First-principles data

Q: What does r2SCAN shifted to the HSE06 gap give for CaNb2O6 (space group Pbcn)?
A: The refractive index in the long-wavelength limit is 2.10, the electronic contribution to the dielectric constant is 4.39, the refractive index at 589 nm is 2.15, the double refraction at long wavelengths is 0.069, the birefringence at 589 nm is 0.076 and the V-number is 31.
Experimentally, it has a refractive index of 2.19 (fersmite, at 589 nm, greatest principal value, natural mineral, about 6 wt% rare-earth oxides and 2 wt% TiO2).

Q: What does r2SCAN+rVV10 shifted to the HSE06 gap give for orthorhombic cesium antimonide (CsSb) (space group P2₁2₁2₁, #19)?
A: The refractive index in the long-wavelength limit is 2.72, the electronic contribution to the dielectric constant is 7.40, the refractive index at 589 nm is 3.12, the double refraction at long wavelengths is 0.541, the birefringence at 589 nm is 0.483 and the threshold energy for direct absorption of 1 per micrometer is 1.20 eV.

Q: What does r2SCAN+U shifted to the HSE06 gap give for monoclinic rubidium lead cobalt fluoride (Rb₂PbCoF₆) (space group C2/m, #12)?
A: The refractive index in the long-wavelength limit is 1.59, the electronic contribution to the dielectric constant is 2.54, the refractive index at 589 nm is 1.61, the double refraction at long wavelengths is 0.003, the birefringence at 589 nm is 0.003 and the V-number is 45.

Task: estimate the r2SCAN+U shifted to the HSE06 gap result for monoclinic yttrium vanadium oxide (Y₂VO₅) (space group C2/c, #15).
Answer: refractive index in the long-wavelength limit 1.93, electronic contribution to the dielectric constant 3.71, refractive index at 589 nm 1.97, double refraction at long wavelengths 0.074, birefringence at 589 nm 0.078 and V-number 29

Task: estimate the r2SCAN+rVV10 shifted to the HSE06 gap result for PdC10N2H10Cl6 (space group P-1).
Answer: refractive index in the long-wavelength limit 1.81, electronic contribution to the dielectric constant 3.27, refractive index at 589 nm 1.86, double refraction at long wavelengths 0.351, birefringence at 589 nm 0.383 and V-number 22

Task: estimate the r2SCAN+rVV10 shifted to the HSE06 gap result for cubic francium protactinium sulfide (FrPaS₃) (space group Pm3̄m, #221).
Answer: refractive index in the long-wavelength limit 2.65, electronic contribution to the dielectric constant 7.05, refractive index at 589 nm 4.02, threshold energy for direct absorption of 1 per micrometer 2.08 eV, calculated blueshift of the absorption onset from the bandgap 0.00 eV and threshold energy for direct absorption of 10 per micrometer 2.13 eV

Task: estimate the r2SCAN+rVV10 shifted to the HSE06 gap result for monoclinic NbOI₂Br (space group C2, #5).
Answer: refractive index in the long-wavelength limit 2.60, electronic contribution to the dielectric constant 6.75, refractive index at 589 nm 3.32, double refraction at long wavelengths 0.301, birefringence at 589 nm 0.782 and threshold energy for direct absorption of 1 per micrometer 1.95 eV

Q: What does r2SCAN+rVV10 shifted to the HSE06 gap give for C12H8CuMo3N4O11 (space group P-1)?
A: The refractive index in the long-wavelength limit is 1.93, the electronic contribution to the dielectric constant is 3.72, the refractive index at 589 nm is 1.97, the double refraction at long wavelengths is 0.262, the birefringence at 589 nm is 0.286 and the V-number is 29.

Q: What does r2SCAN+U shifted to the HSE06 gap give for monoclinic cobalt vanadium oxide (Co₂V₂O₇) (space group P2₁/c, #14)?
A: The refractive index in the long-wavelength limit is 2.23, the electronic contribution to the dielectric constant is 4.98, the refractive index at 589 nm is 2.34, the double refraction at long wavelengths is 0.101, the birefringence at 589 nm is 0.122 and the V-number is 14.

Q: What does r2SCAN shifted to the HSE06 gap give for monoclinic sodium lithium hafnium oxide (NaLiHfO₃) (space group C2/c, #15)?
A: The refractive index in the long-wavelength limit is 1.84, the electronic contribution to the dielectric constant is 3.38, the refractive index at 589 nm is 1.87, the double refraction at long wavelengths is 0.052, the birefringence at 589 nm is 0.056 and the V-number is 47.

Q: What does r2SCAN shifted to the HSE06 gap + SOC give for monoclinic Bi₂TeSeI₂ (space group Pm, #6)?
A: The refractive index in the long-wavelength limit is 3.44, the electronic contribution to the dielectric constant is 11.9, the refractive index at 589 nm is 3.79, the double refraction at long wavelengths is 0.434, the birefringence at 589 nm is 0.157 and the threshold energy for direct absorption of 1 per micrometer is 1.08 eV.

Task: estimate the r2SCAN shifted to the HSE06 gap result for cubic LiSbF₄ (space group P2₁3, #198).
Answer: refractive index in the long-wavelength limit 1.62, electronic contribution to the dielectric constant 2.61, refractive index at 589 nm 1.64, V-number 42, threshold energy for direct absorption of 1 per micrometer 6.78 eV and calculated blueshift of the absorption onset from the bandgap 0.10 eV

Task: estimate the r2SCAN+rVV10 shifted to the HSE06 gap result for rhombohedral Sc₂GeI₂ (space group R3̄m, #166).
Answer: refractive index in the long-wavelength limit 3.41, electronic contribution to the dielectric constant 11.6, refractive index at 589 nm 2.35, double refraction at long wavelengths 0.669, birefringence at 589 nm 1.791 and threshold energy for direct absorption of 1 per micrometer 1.18 eV

Q: What does r2SCAN shifted to the HSE06 gap give for monoclinic potassium thallium beryllium fluoride (KTlBeF₆) (space group P2₁/m, #11)?
A: The refractive index in the long-wavelength limit is 1.54, the electronic contribution to the dielectric constant is 2.36, the refractive index at 589 nm is 1.55, the double refraction at long wavelengths is 0.024, the birefringence at 589 nm is 0.025 and the V-number is 51.

Q: What does r2SCAN+U shifted to the HSE06 gap give for triclinic zinc cobalt fluoride (ZnCoF₅) (space group P1̄, #2)?
A: The refractive index in the long-wavelength limit is 1.60, the electronic contribution to the dielectric constant is 2.57, the refractive index at 589 nm is 1.63, the double refraction at long wavelengths is 0.179, the birefringence at 589 nm is 0.209 and the V-number is 25.

Task: estimate the r2SCAN shifted to the HSE06 gap result for rhombohedral strontium europium vanadium oxide (SrEu₂V₂O₈) (space group R3̄m, #166).
Answer: refractive index in the long-wavelength limit 2.43, electronic contribution to the dielectric constant 5.90, refractive index at 589 nm 2.99, double refraction at long wavelengths 0.312, birefringence at 589 nm 0.881 and threshold energy for direct absorption of 1 per micrometer 1.73 eV